Simulation summary

We ran r²SCAN on Ru2NpSi2 in I4/mmm and found that its inverse absorption coefficient α⁻¹ at 30.4 nm from time-dependent density functional theory is 21.8 nm, its inverse absorption coefficient α⁻¹ at 58.4 nm from time-dependent density functional theory is 11.1 nm, its 30.4 nm reflectivity calculated with time-dependent DFT is 0.96 % and its 58.4 nm reflectivity calculated with time-dependent DFT is 10.2 %.